| formula | symmetry | functional | position of the main maximum of −Im(1/ε) in TD-DFT [eV] |
|---|---|---|---|
| Mn3Ir | P6_3/mmc | time-dependent r2SCAN | 25.3 |